DFT results

Q: What does a model fitted to full electron-phonon transport (PBEsol, on bands fitted to HSE06's, with spin-orbit coupling) give for monoclinic Be2Si2As3P (space group C2)?
A: The peak directionally averaged thermoelectric power factor for holes, predicted by a model fit to full matrix elements is 34 μW/(cm K²).